Compound & Symmetry & System & Method & Ru isomer shift δ (vs. Ru metal) [mm/s] & Ru quadrupole interaction eQV_zz [mm/s] & Ru-site V$_{zz}$ [×10²¹ V/m²] & (V$_{xx}$ − V$_{yy}$)/V$_{zz}$ at the Ru site \\
\hline
LiAm$_{2}$RuO$_{6}$ & P2$_{1}$/c & 99Ru Mössbauer spectrum & DFT (r2SCAN) & -0.06 & -0.16 & -2.01 & 0.96 \\
TlRuTeO6 & P312 & 99Ru Mössbauer spectrum & DFT (r2SCAN) & 0.03 & 0.23 & 2.95 & 0.20 \\
Ru$_{4}$Rh$_{5}$ & I4/mmm & 99Ru Mössbauer spectrum & DFT (r2SCAN) & 0.00 & -0.02 & -0.23 & 0.11 \\
La$_{6}$Ge$_{2}$RuS$_{14}$ & P3 & 99Ru Mössbauer spectrum & DFT (r2SCAN) & -0.76 & -0.06 & -0.81 & 0.00 \\
ZrRu4Zn2Ge & P4/mmm & 99Ru Mössbauer spectrum & DFT (r2SCAN) & -0.47 & -0.14 & -1.83 & 0.28 \\
U2Ru3Be & R-3m & 99Ru Mössbauer spectrum & DFT (r2SCAN) & 0.05 & 1.49 & 19.2 & 0.41 \\
DyRu2Si2 & I4/mmm, no. 139 & 99Ru Mössbauer effect & DFT (r2SCAN) & -0.28 & 0.48 & 6.14 & 0.00 \\
TmRu$_{2}$Si$_{2}$ & I4/mmm & 99Ru Mössbauer spectrum & DFT (r2SCAN) & -0.28 & 0.49 & 6.31 & 0.00 \\
RuRh$_{2}$Pt$_{6}$ & C2/m & 99Ru Mössbauer spectrum & DFT (r2SCAN) & -0.39 & 0.08 & 1.02 & 0.90 \\
LaRuZn$_{2}$ & C2/c & 99Ru Mössbauer spectrum & DFT (r2SCAN) & -0.36 & 1.44 & 18.5 & 0.36 \\
Ru2RhGa3 & P4/mmm & 99Ru Mössbauer spectrum & DFT (r2SCAN) & -0.60 & 0.07 & 0.85 & 0.00 \\
La$_{4}$RuRh & P2$_{1}$/c & 99Ru Mössbauer spectrum & DFT (r2SCAN) & 0.41 & 0.19 & 2.51 & 0.41 \\